Ba4Hf3O10 (I4/mmm) | r²SCAN | ΔH_f -3.56 eV atom⁻¹
InGaB2N4 (Amm2), +3.6% uniaxial strain along [010], other dimensions held | GGA-PBEsol | wavenumber of the lowest-lying optical phonon at the Brillouin zone centre (negative if imaginary) -172.8 cm^-1 | average high-frequency dielectric constant 6.536 | static refractive index n(0) averaged over directions 2.557
Hf3Mn8Al (Cm) | r²SCAN | average QTAIM charge of Hf 1.20 e | average QTAIM charge of Mn -0.49 e | average QTAIM charge of Al 0.35 e
praseodymium formate (R3m) | r²SCAN | mean vibrational wavenumber of the Pr sublattice 141 cm^-1 | mean vibrational wavenumber of the H sublattice 1660 cm^-1 | mean vibrational wavenumber of the C sublattice 912 cm^-1 | mean vibrational wavenumber of the O sublattice 480 cm^-1
NiZnGa4 (I4/mcm) | r²SCAN | average QTAIM charge of Ni -0.58 e | average QTAIM charge of Zn 0.11 e | average QTAIM charge of Ga 0.12 e
UO2(H2PO2)2·H2O (P21/c) | r2SCAN + SOC | valence-band spin-splitting energy 0.00 meV | spin-splitting parameter α of the valence band 0.00 eV Å | spin splitting Δ_CB 0.00 meV | linear spin-splitting coefficient of the conduction band 0.00 eV Å
Ag6SiO4(SeO4) (I4_1/amd), carbon atom occupying an oxygen lattice site, site 16h at 0 0.06 0.82, in equilibrium with the phases into which the crystal would decompose | r2SCAN with HSE06 band edges | formation energy with the Fermi level at midgap 9.10 eV
zirconium tetrachloride (P2/c) | r2SCAN+rVV10 | dν/dP of the highest-wavenumber mode 6.1 cm-1/GPa | mode Grüneisen parameter γ(ω_max) 0.19 | smallest Gruneisen parameter of phonon modes at 50 cm-1 and above 0.09 | B_0 13 GPa
wurtzite beryllium selenide | r²SCAN | DOS effective mass m_d* of the conduction band 0.69 m0 | electron effective density of states (Nc) at room temperature 1.5e+19 cm^-3 | energy offset of the second conduction band from the first 3.83 eV | hole effective mass 0.81 m0 | hole density-of-states effective mass 1.3 m0 | effective valence band density of states (300 K) 3.8e+19 cm^-3
molybdenum disulfide (P6_3/mmc), vacancy on the sulfur sublattice, in the growth that favours it most | r2SCAN+rVV10 with HSE06 band edges (remark: The perfect crystal gains by a distortion that a defect or a carrier set off in another calculation, so it is probably unstable at 0 K, and these numbers are for the undistorted form) | formation energy with the Fermi level at midgap 1.64 eV
VPd6Cd (P4/mmm) | r²SCAN | electric field gradient V_zz at V 1.97 ×10²¹ V/m² | asymmetry parameter η of the V EFG tensor 0.00 | magnitude of the V quadrupole coupling constant 2.47 MHz | highest NQR transition frequency for V 0.530 MHz | electric field gradient V_zz at Cd 1.93 ×10²¹ V/m² | asymmetry parameter η of the Cd EFG tensor 0.00
trigonal Tm2O2S (0001) grown on cubic GaP (111)B | r2SCAN+rVV10 | separation work 1.16 J m⁻² | closest atomic contact across the interface 1.81 Å | interfacial dipole energy -0.19 eV
Mn5Pt (Cmmm) | TM (remark: doubtful: it includes the strain energy of another functional's geometry) | ΔH_f 0.03 eV atom⁻¹
CsNiAsF6 (C2) | r2SCAN+U | n(Cs 5p) per atom summed over filled states 6.0 | Cs 5p-band center vs. VBM (occupied states) -5.81 eV | n(Ni 3d) per atom summed over filled states 8.1 | Ni 3d-band center vs. VBM (occupied states) -2.41 eV | n(As 4s) per atom summed over filled states 1.7 | As 4s-band center vs. VBM (occupied states) -7.18 eV
CuAl (C2/m), (100) surface, ending in Cu over Al | r²SCAN | surface energy σ 0.83 J m⁻²
Ba2AgZn3 (Cm) | r²SCAN | ħω_p (intraband, unscreened) 3.58 eV | smallest principal Drude plasma energy ħω_p 3.34 eV | ħω of the lowest plasmon 9.91 eV | plasmonic quality factor −ε_1/ε_2 at 633 nm 0.15 | solar absorptance of an opaque sample 37 % | fraction of daylight transmitted by a 10-nm-thick film 26 %
Rh2Zn5 (R-3m) | r²SCAN | ΔH_f -0.36 eV atom⁻¹
CaLaMnMoO6 (Pc) | r2SCAN+U | shear elastic modulus 62.3 GPa | Young's modulus 164 GPa | Poisson coefficient 0.31 | volumetric mass density 5.61 g/cm^3 | bulk modulus B 147 GPa | A^U 0.12
Y3Te2S (C2/m) | r2SCAN+rVV10 | ε_1 at 633 nm -3.2 | absorptive part ε_2 of the complex permittivity for 633 nm light 8.3
NpBe2Si2 (P4/nmm) | r²SCAN | electronic density of states at the Fermi level N(E_F) 0.33 per eV per atom
RbSc5Te8 (C2/m) | r2SCAN+rVV10 | magnetic moment per atom 0.00 Bohr magnetons per atom
Ca3ZnAl3Sn2 (P31m), neutral zinc interstitial, 27-atom cell | HISS | electronic density of states near the Fermi level (within about 0.4 eV) 0.277 states/eV per atom
Ti2FeRu (P4/mmm) | r²SCAN | Ti magnetic moment -0.35 μB | Fe magnetic moment 1.20 μB | Ru magnetic moment 0.05 μB
Cs2LiF3 (C2/m) | r²SCAN | E(VB) − E(VB−1) 0.01 eV
BaMg2Bi2 (P-3m1), vacancy on the bismuth sublattice | HSE (remark: further charges may be stable) | E(1+/0) - E_VBM 1.12 eV | E_CBM - E(1+/0) 0.00 eV
MgPd2Cu (Fm-3m) | GGA-PBEsol | wavenumber of the lowest-lying optical phonon at the Brillouin zone centre (negative if imaginary) 146.1 cm^-1 | total EPC strength λ 0.096 | electron mean free path λ (300 K) 46.24 nm
o-Ni4B3 | r²SCAN | volumetric mass density 7.72 g/cm^3 | energy relative to competing phases -19 meV/atom | cohesive energy 5.59 eV atom⁻¹ | electronic density of states at the Fermi level N(E_F) 0.39 per eV per atom [experiment: density = 7.55 g/cm³ (o-Ni4B3, orthorhombic)]
Ca2AgSn5 (I-42m), Mössbauer signal from 119Sn nuclei | r²SCAN | average isomer shift relative to CaSnO3 or SnO2 2.45 mm/s
HgMn2SnCl8 (P2/m) | r2SCAN+U+rVV10 | formation energy relative to the convex hull 71 meV/atom | volumetric mass density 3.98 g/cm^3 | formation energy per atom including spin-orbit coupling -1.236 eV atom⁻¹
Ag3As2Se4 (C2/c) | r²SCAN | ρλ along the worst axis 339 ×10⁻¹⁶ Ω m²
NaAg2RhF8 (P-1) | r²SCAN | formation energy relative to the convex hull 32 meV/atom | cohesive energy 3.38 eV atom⁻¹ | volumetric mass density 4.67 g/cm^3
Sr3SeTe2 (P-3m1) | DFT-LDA | electron band mass 0.34 m0